DFT results

formula	symmetry	theory	DFT (r2SCAN) vibrational entropy at T = 298 K [J/(mol K)]	ω_min at cell-doubling q-points (r2SCAN, negative if imaginary) [cm-1]	r2SCAN maximum zone-center phonon frequency without the nonanalytic correction [cm-1]	average phonon frequency (r2SCAN) [cm-1]	vibrational zero-point energy at the r²SCAN level [meV atom⁻¹]	frequency of the leading phonon instability in r²SCAN (negative, 0 if no mode is unstable) [cm-1]
rhombohedral CuGaF6	R-3	harmonic phonons (r²SCAN, with PBEsol's Born charges)	164.8	90	621	313	58.3	0